{"compound": "CrB-type NbB", "method": "r2SCAN+rVV10", "ΔH_f [eV per atom]": -0.87}
{"compound": "Al₅NiLa₃", "space_group": "P6̄2m", "method": "DFT (PBEsol)", "ΔH_f [eV per atom]": -0.43}
{"compound": "Zn₃YRb₂F₁₂", "space_group": "R3̄m", "method": "r2SCAN meta-GGA", "ΔH_f [eV per atom]": -2.96}
{"compound": "InAcTeO₆", "space_group": "P3̄1c", "method": "r2SCAN meta-GGA", "ΔH_f [eV per atom]": -2.17}
{"compound": "In₂Ti₆N", "space_group": "P3̄m1", "method": "HSE06 hybrid DFT", "ΔH_f [eV per atom]": -0.60}
{"compound": "SnNiRu₂Si₂", "space_group": "P4/mmm", "method": "LAK", "remark": "doubtful: it includes the strain energy of another functional's geometry", "ΔH_f [eV per atom]": -0.23}
{"compound": "WBaNa₂F₈", "space_group": "P1̄", "method": "r2SCAN+U", "ΔH_f [eV per atom]": -3.17}
{"compound": "Tc₃Ti", "space_group": "Fm3̄m", "method": "r2SCAN meta-GGA", "ΔH_f [eV per atom]": -0.26}